| formula | symmetry | functional | unit cell volume [Å³] | number of formula units Z |
|---|---|---|---|---|
| Co2FeSi | Fm-3m | DFT (r2SCAN) | 175.5 | 4 |